DFT results

Compound, Symmetry, Functional, Remark, Result
PbCdUO6, P312, r2SCAN, -, density ρ 8.73 g cm⁻³; energy above the convex hull of competing phases 88 meV per atom; cohesive energy 4.94 eV per atom
Lu3YO6, R-3, r2SCAN, -, density ρ 8.235 g cm⁻³; ⟨dNN⟩ 2.193 Å; a 9.439 Å; c-axis length 11.13 Å; average nearest-neighbor distance at the 6-coordinate Y site 2.238 Å
amorphous Co74Zr11Al10Si5, -, r2SCAN, a learned potential made the glass, density ρ 7.70 g cm⁻³
sulfuryl fluoride, P4_12_12, r2SCAN+rVV10, -, density ρ 2.39 g cm⁻³; energy above the convex hull of competing phases -78 meV per atom; cohesive energy 3.78 eV per atom
MnIr2Al3, P-3m1, r2SCAN, -, density ρ 10.47 g cm⁻³; energy above the convex hull of competing phases 57 meV per atom; cohesive energy 5.50 eV per atom; N(EF) 0.34 per eV per atom
CeNi2Zn, P6_3/mmc, r2SCAN, -, density ρ 8.72 g cm⁻³; cohesive energy 4.01 eV per atom
amorphous Sb33Te31S36, -, r2SCAN+rVV10, a learned potential made the glass, density ρ 4.90 g cm⁻³
NaLi2Sn, Fm-3m, r2SCAN, -, density ρ 3.16 g cm⁻³; energy above the convex hull of competing phases 26 meV per atom; cohesive energy 2.21 eV per atom; N(EF) 0.43 per eV per atom
Tc2Ge, I4/mmm, r2SCAN, -, density ρ 10.68 g cm⁻³; energy above the convex hull of competing phases 10 meV per atom; cohesive energy 5.58 eV per atom; N(EF) 0.50 per eV per atom
FeCoB, Fmmm, r2SCAN, -, density ρ 7.87 g cm⁻³; energy above the convex hull of competing phases 45 meV per atom; cohesive energy 5.41 eV per atom; N(EF) 0.51 per eV per atom
Ag2Cu9AuO6, P-3m1, r2SCAN+U, -, density ρ 7.08 g cm⁻³; energy above the convex hull of competing phases 94 meV per atom
Hf4NbIrBi2, I4/mcm, r2SCAN+rVV10, -, density ρ 14.03 g cm⁻³; cohesive energy 6.20 eV per atom; N(EF) 0.74 per eV per atom